Computed values

Compound	Space group	Method	Drude plasma energy ħω_p [eV]
Li4ZrGa6Al9	R-3m	r²SCAN, from the optical spectrum	5.44
CaTi3N4	P63/mmc	r²SCAN, from the optical spectrum	3.70
NdSr3Ge4O12	Im-3m, No. 229	r²SCAN+rVV10, from the optical spectrum	3.44
Co3ZrSi2	C2/m, No. 12	r²SCAN+rVV10, from the optical spectrum	1.39